Simulation summary

Calculations on SrPtIn (Pnma) with r2SCAN+rVV10 yield a cell volume (12 atoms) of 289.1 Å³.

With PET-MAD-S 1.6 (machine-learned potential), we obtain for Zr4GeCdC2 (P-6m2) a cell volume of 139.7 Å³ and a number of atoms in the cell of 8.

Calculations on Ga2Ti6Se (Fm-3m) with MACE-MPA-0+D3(BJ) (machine-learned potential) yield a cell volume of 618.7 Å³ and a number of formula units Z of 4.

Calculations on scheelite-type WBaO4 (I41/a) with BLYP yield a cell volume of 433.2 Å³ and a number of atoms in the cell of 24.

Calculations on Na2HgF4 (C2/m) with PET-MAD-S 1.6 (machine-learned potential) yield a cell volume (14 atoms) of 208.3 Å³.

Calculations on NaHSe (P21/m) with LAK yield a cell volume of 117.1 Å³ and a number of atoms in the cell of 6.

Calculations on rock-salt CdS (Fm-3m) with AM05 yield a cell volume (Z = 4) of 158.8 Å³.

Calculations on CoMnGe (I4mm) with DFT-r2SCAN (remark: doubtful: it relaxed to a cell whose proportions differ from the given one's by over 8%) yield a cell volume (Z = 2) of 79.18 Å³ and a volume per atom of 13.20 Å³.

With DFT-r2SCAN, we obtain for SnIn3Au4 (Pmm2) a cell volume of 169.8 Å³ and a number of atoms in the cell of 8.

Calculations on SnGeSi2O8 (Imm2) with AM05 yield a cell volume of 225.7 Å³ and a number of formula units Z of 2.

Calculations on Ir2Rh3Y2B4 (Fmmm) with DFT-r2SCAN yield a cell volume of 599.3 Å³ and a number of formula units Z of 4.

Calculations on La2O2Te (I4/mmm) with PBE+D3 yield a cell volume of 218.5 Å³ and a number of atoms in the cell of 10.

Calculations on Ti2HfPb3O9 (P-3m1) with vdW-DF-cx yield a cell volume of 192.3 Å³, a number of formula units Z of 1 and a volume per atom of 12.82 Å³.

With DFT-PBEsol, we obtain for CuAg2Sb (Pmn21) a cell volume of 138.3 Å³ and a number of atoms in the cell of 8.

With PET-MAD-S 1.6 (machine-learned potential), we obtain for CdZn3S3Te (P3m1) a cell volume (8 atoms) of 185.4 Å³.

With DFT-r2SCAN, we obtain for NaSbTe2 (R-3m) a cell volume (hexagonal axes) of 380.3 Å³, a number of formula units Z of 3 and a volume per atom of 31.69 Å³.

Calculations on OsPt6Ni (P4/mmm) with DFT-PBEsol yield a cell volume of 114.6 Å³ and a number of atoms in the cell of 8.

Calculations on antifluorite Rb2Se with DFT-PBEsol yield a cell volume (Z = 4) of 503.9 Å³.

Calculations on Nb2TiMgBa4O12 (R-3m) with DFT-r2SCAN yield a cell volume (hexagonal axes) of 807.6 Å³, a number of atoms in the cell of 60 and a volume per atom of 13.46 Å³.

With SevenNet-0 (machine-learned potential), we obtain for SnRuCa2O6 (I4/m) a cell volume (20 atoms) of 250.4 Å³.

With r2SCAN+rVV10, we obtain for GdCsO2 (P63/mmc) a cell volume of 150.3 Å³ and a number of formula units Z of 2.

Calculations on Sn4PdAu (I-4m2) with BEEF-vdW yield a cell volume of 297.4 Å³ and a number of atoms in the cell of 12.

Calculations on ordered Hg0.5Zn0.5Se0.375S0.625 (P1) with MACE-MPA-0 (machine-learned potential) yield a cell volume (16 atoms) of 394.5 Å³.

With r2SCAN+rVV10, we obtain for Ga3CsTe4 (P2/m) a cell volume of 564.5 Å³ and a number of formula units Z of 2.

Calculations on RuMg2Ca3O3 (P4/nmm) with r2SCAN+rVV10 yield a cell volume of 262.6 Å³ and a number of atoms in the cell of 18.

Calculations on ZnMg3S2Te2 (Pmm2) with DFT-PBEsol yield a cell volume of 210.9 Å³ and a number of formula units Z of 1.

With N12, we obtain for V3Ti3C2N4 (P3m1) a cell volume (12 atoms) of 106.5 Å³ and a volume per atom of 8.873 Å³.

With DFT-r2SCAN, we obtain for GeSi2O6 (C2) a cell volume (18 atoms) of 232.2 Å³ and a volume per atom of 12.90 Å³.

Calculations on ScLi3 (Pm-3m) with DFT-PBE yield a cell volume (4 atoms) of 86.84 Å³.

Calculations on SO2 (Aea2) with DFT (LDA) yield a cell volume (12 atoms) of 166.5 Å³.

With r2SCAN+rVV10, we obtain for ThGeOS2 (P4/nmm) a cell volume of 191.9 Å³ and a number of atoms in the cell of 10.

With HSE06+D3(BJ), we obtain for Zr2PtS3Te3 (Cm) a cell volume of 412.5 Å³, a number of atoms in the cell of 18 and a volume per atom of 22.92 Å³.